Simulation summary

compound	space group	method	remark	result
AgRhIrO₆	P3̄1c, trigonal	r²SCAN	-	unit cell volume 212.2 Å³; number of atoms in the cell 18
Pt₅Rh	P4/mmm, tetragonal	r²SCAN	-	unit cell volume 90.17 Å³; number of formula units Z 1
NaSrTc₂O₆	I4̄2m, tetragonal	r²SCAN	-	unit cell volume (Z = 2) 235.2 Å³
Ba₃Zn₂P₄	C2/m, monoclinic	N12	-	unit cell volume (Z = 2) 443.8 Å³
Al₂In₂GaP₅	Pm, monoclinic	MACE-MPA-0+D3(BJ) (machine-learned potential)	-	unit cell volume 448.3 Å³; number of formula units Z 2
CsCl-type FeAl	-	PET-OMat-S (machine-learned potential)	-	unit cell volume 23.77 Å³; number of atoms in the cell 2; volume per atom 11.88 Å³
Al4B4N7P	Pmm2	r2SCAN+D3(BJ)	-	unit cell volume (16 atoms) 194.5 Å³; volume per atom 12.16 Å³
Ba₂NbSnO₆	Fm3̄m, cubic	TPSS	-	unit cell volume 603.8 Å³; number of formula units Z 4
ZnMoN₂	P3m1, trigonal	r²SCAN	-	unit cell volume 160.9 Å³; number of formula units Z 4
LaOBr	P4/nmm	r²SCAN	-	unit cell volume (6 atoms) 131.3 Å³
ScRh₄Ga₃	R3̄m, rhombohedral	MACE-MPA-0 (machine-learned potential)	-	unit cell volume (hexagonal axes, 24 atoms) 349.3 Å³
Ca₂MnRh₃	R3̄m, rhombohedral	r²SCAN	-	unit cell volume (hexagonal axes) 322.0 Å³; number of atoms in the cell 18
HfAl₃Si	I4̄m2, tetragonal	r²SCAN	-	unit cell volume 337.0 Å³; number of atoms in the cell 20
MoSeTe	P-3m1	BEEF-vdW	-	unit cell volume (6 atoms) 144.8 Å³
Hg₂SeTe	P4̄m2, tetragonal	PET-OMAD-S (machine-learned potential)	-	unit cell volume 126.9 Å³; number of formula units Z 1
PbGe₃	I4̄2d, tetragonal	GGA-PBEsol	-	unit cell volume (16 atoms) 428.7 Å³
Zn₂As₂O₇	C2/c, monoclinic	r²SCAN	-	unit cell volume (Z = 12) 1616 Å³; volume per atom 12.24 Å³
CuBiS₂	R3̄m, rhombohedral	SCAN+rVV10	-	unit cell volume (hexagonal axes, Z = 3) 319.9 Å³
C15 ZrCo2	Fd-3m	mBEEF	-	unit cell volume (Z = 8) 314.5 Å³
Ta4Nb2V	Cmmm	r²SCAN	-	unit cell volume 247.3 Å³; number of atoms in the cell 14
CaLaIrZn	Amm2, orthorhombic	MS1	-	unit cell volume 196.9 Å³; number of formula units Z 2
VGa4	Im-3m	r²SCAN	-	unit cell volume (Z = 2) 190.8 Å³; volume per atom 19.08 Å³
BaCu2O2	I41/amd	rigid-ion Morse (force field)	doubtful: it relaxed to a cell whose proportions differ from the given one's by over 8%	unit cell volume 321.0 Å³; number of formula units Z 4; volume per atom 16.05 Å³
Ti4Au3	I4/mmm	MACE-MPA-0 (machine-learned potential)	-	unit cell volume (14 atoms) 237.5 Å³; volume per atom 16.97 Å³
TaVAl	Imma	optPBE-vdW	-	unit cell volume (Z = 4) 187.5 Å³; volume per atom 15.63 Å³
Cd₅Zn₂SSe₆	R3m, rhombohedral	Stillinger-Weber (force field)	-	unit cell volume (hexagonal axes, Z = 3) 1081 Å³
Pb₃Zr₂S₇	I4/mmm, tetragonal	PET-OMAD-S (machine-learned potential)	-	unit cell volume (Z = 2) 586.1 Å³
AlGaSe3	R32	GGA-PBEsol	-	unit cell volume (hexagonal axes) 625.1 Å³; number of atoms in the cell 30; volume per atom 20.84 Å³
Cd3ZnS4	P-43m	GGA-PBEsol	-	unit cell volume 186.3 Å³; number of formula units Z 1
SrNiAu₂	R3m, rhombohedral	PET-OMat-S (machine-learned potential)	-	unit cell volume (hexagonal axes) 274.6 Å³; number of atoms in the cell 12
ErNiGe₂	Cmcm, orthorhombic	GGA-PBEsol	-	unit cell volume 270.7 Å³; number of formula units Z 4
Ca₂Au₃Si	R3̄m, rhombohedral	PET-MAD-S 1.6 (machine-learned potential)	-	unit cell volume (hexagonal axes, 18 atoms) 361.9 Å³; volume per atom 20.11 Å³